## Hf2TaCN2 (I4/mmm)
r²SCAN results
unit cell volume (Z = 2): 137.8 Å³

## Sr2Sc7Hf2In3C3O2 (P4mm)
PBEsol results
unit cell volume: 358.0 Å³
number of atoms in the cell: 19
volume per atom: 18.84 Å³

## SrNb3C6 (R3m)
PBE results
unit cell volume (hexagonal axes): 383.2 Å³
number of atoms in the cell: 30

## Li8ThO6 (R-3)
r²SCAN results
unit cell volume (hexagonal axes): 457.2 Å³
number of formula units Z: 3
volume per atom: 10.16 Å³

## Ba2RuTaO6 (Fm-3m)
PBEsol results
unit cell volume: 520.9 Å³
number of formula units Z: 4
volume per atom: 13.02 Å³

## CoIn3 (P4_2/mnm)
r²SCAN results
unit cell volume (Z = 4): 327.8 Å³

## HoZn2 (Imma)
r²SCAN results
unit cell volume (12 atoms): 231.4 Å³
volume per atom: 19.28 Å³

## LaScAuSi2 (I-4m2)
r²SCAN results
unit cell volume (10 atoms): 206.9 Å³

## sinoite (Si2N2O)
SevenNet-0+D3(BJ) (machine-learned potential) results
unit cell volume (Z = 4): 238.2 Å³

## P4ON6 (Pnnm)
r²SCAN results
unit cell volume (22 atoms): 286.9 Å³
volume per atom: 13.04 Å³

## Eu2SnSeTe2 (Imm2)
PBEsol results
unit cell volume (12 atoms): 368.2 Å³

## RbOH·H2O (Cmc2_1)
r²SCAN+rVV10 results
unit cell volume: 266.2 Å³
number of atoms in the cell: 24
volume per atom: 11.09 Å³

## BaCu2Al (C2/m)
PET-OMat-S (machine-learned potential) results
unit cell volume: 185.0 Å³
number of atoms in the cell: 8

## NaLiLaYTe4 (P2/m)
PBEsol results
unit cell volume: 242.9 Å³
number of atoms in the cell: 8
volume per atom: 30.36 Å³

## AlB2-type HoB2
RPBE results
unit cell volume (3 atoms): 36.45 Å³

## BiRh2CrO6 (R3)
PBE+U results
unit cell volume (hexagonal axes, 30 atoms): 359.7 Å³

## CaFe4Sb12 (Im-3)
PET-OMat-S (machine-learned potential) results
unit cell volume: 775.7 Å³
number of atoms in the cell: 34

## HfPtHg (P2_1/m)
r²SCAN results
unit cell volume: 112.5 Å³
number of atoms in the cell: 6

## NaGaS2 (P3m1)
r²SCAN results
unit cell volume: 87.16 Å³
number of formula units Z: 1

## Hg2SnPbAs4 (I-42m)
TM results
unit cell volume: 462.3 Å³
number of formula units Z: 2

## Pd2Al (Cmc2_1)
PET-MAD-S 1.6 (machine-learned potential) results
unit cell volume (Z = 4): 180.1 Å³
volume per atom: 15.01 Å³

## In3Ga3Al4P6As4 (Cm)
PBEsol results
unit cell volume (40 atoms): 909.7 Å³

## Ag2Zn4Al5 (Pbam)
r²SCAN results
unit cell volume: 354.9 Å³
number of formula units Z: 2

## HfSn3Zr4S16 (C2/m)
PET-MAD-S 1.6+D3(BJ) (machine-learned potential) results
unit cell volume: 1101 Å³
number of formula units Z: 2